formula; space group; theory; result
PdCuSn8; #21; PBE; "unit-cell volume (Z = 2) 496.1 Å³; volume per atom 24.80 Å³"
HfTaTi2O8; #65; SevenNet-l3i5 (machine-learned potential); volume of the conventional unit cell (Z = 2) 279.1 Å³